Task: estimate the r²SCAN+rVV10 result for SiO2(100) (I-42d) deposited on Al(100) (remark: this method missed its lab check).
Answer: clamped-ion relative permittivity of the film in the thickness direction 2.20